DFT results

Fe$_{Ni}$ in cubic Sc$_{2}$Ni$_{2}$O$_{7}$ in Fd$\bar{3}$m, cubic (in equilibrium with the phases into which the crystal would decompose) was studied in r2SCAN with HSE06 band edges (remark: further charges may be stable), where its formation energy in the +1 charge state with the Fermi level at the valence band maximum equals -1.01 eV, its formation energy in the 0 charge state with the Fermi level at the valence band maximum equals 0.20 eV and its formation energy in the -2 charge state with the Fermi level at the valence band maximum equals 5.03 eV.

Interstitial Li in Li2CN2 in I4/mmm (in the growth that favours it most) was studied in r2SCAN with HSE06 band edges (remark: further charges may be stable), where its formation energy in the +1 charge state with the Fermi level at the valence band maximum equals -2.31 eV.